Q: What does hybrid DFT (HSE06) give for tetragonal PaWO4 (I-4m2)?
A: The theoretical band gap is 1.7 eV.